Calculated properties

Crystal & Space group & System & Functional & Result \\
\hline
MnPt3Ga & C2/c & - & r2SCAN & number of electrons in occupied 4p states per Ga atom 2.4; centre of gravity of the occupied Ga 4p states with respect to the Fermi energy -4.62 eV \\
Ba2Mg2AsPO & Cmcm & - & SevenNet-l3i5 (machine-learned potential) & formation energy -1.39 eV atom⁻¹ \\
ordered In₀.₁₂₅Al₀.₈₇₅N & Cm & - & r2SCAN & modulus of elasticity in shear 117 GPa; E 293 GPa; Poisson coefficient 0.25; mass density 3.92 g/cc; bulk modulus under hydrostatic loading 199 GPa; elastic anisotropy (universal index) 0.04 \\
CsNaIn2O2 & Cm & - & r2SCAN & formation energy -1.17 eV atom⁻¹ \\
W₃CrO₁₂ & Cm & +1% biaxial strain parallel to (001) & r2SCAN & E(ε) − E(0) -0.350 meV atom⁻¹; average of the two in-plane principal stresses (tension taken as positive) 1.506 GPa \\
HfTiTaNb & P4mm & - & r2SCAN & magnitude of the spin contribution to the titanium magnetic moment in the presence of SOC 0.94 μB; magnitude of the spin contribution to the tantalum magnetic moment in the presence of SOC 0.27 μB \\
Sc₂H₂Br₃Cl & P3m1 & - & r2SCAN+rVV10 & conduction-band effective mass 2.70 m0 \\
AgAl₂O(BO₃)₂ & C2 & - & r2SCAN & formation energy -2.39 eV atom⁻¹ \\
ordered Sn₀.₁₂₅Ge₀.₈₇₅Te & R3m & - & r2SCAN+rVV10 shifted to the HSE06 gap & theoretical energy difference ΔE (absorption onset minus band gap) 0.25 eV; optical absorption edge at 10 μm⁻¹ (direct transitions only) 1.13 eV; 589 nm absorption coefficient due to k-conserving transitions 100 per μm; theoretical maximum power conversion efficiency of a 0.5 μm thick solar cell from direct absorption 15.0 % \\
Ta2Pt3Se8 & Pbam & - & r2SCAN + spin-orbit coupling & hole-band spin splitting 0.00 meV; spin-splitting parameter α of the valence band 0.00 eV Å; conduction-band spin splitting 0.00 meV; conduction band spin splitting parameter α_c 0.00 eV Å \\
Rb2Ce2NpS6 & C2/m & - & r2SCAN+rVV10 shifted to the HSE06 gap & theoretical energy difference ΔE (absorption onset minus band gap) 0.03 eV; optical absorption edge at 10 μm⁻¹ (direct transitions only) 2.38 eV; 589 nm absorption coefficient due to k-conserving transitions 0.00 per μm; theoretical maximum power conversion efficiency of a 0.5 μm thick solar cell from direct absorption 10.1 % \\
Al₂S₃ & R3̄c & - & r2SCAN & electronic dielectric constant 6.44; phonon contribution to the static permittivity 7.94; refractive index 2.54; optical anisotropy Δn 0.040; below-gap reflectance 0.189; electronic polarizability volume 13.3 Å³ per formula unit \\